First-principles data

* Mg11RuW12O48 (P2, no. 3): r2SCANh ΔEf -2.5 eV per atom
* Ti3GeO (Pm-3m, no. 221): r2SCAN+rVV10 ΔEf -1.4 eV per atom
* WMoRh2 (Pmm2, no. 25): HSE06 (remark: doubtful: it includes the strain energy of another functional's geometry) ΔEf -0.2 eV per atom
* Y3RuRh (P21/c, no. 14): r2SCAN ΔEf -0.5 eV per atom
* Mg6Sc6Zr2Ti (Fmmm, no. 69): mBEEF (remark: doubtful: it includes the strain energy of another functional's geometry) ΔEf 0.0 eV per atom
* Tl5AcS4 (C2/m, no. 12): r2SCAN+rVV10 ΔEf -0.9 eV per atom
* KCoS2 (R3m, no. 160): r2SCAN ΔEf -0.8 eV per atom
* RbTe (P-62m, no. 189): HSE06 ΔEf -1.0 eV per atom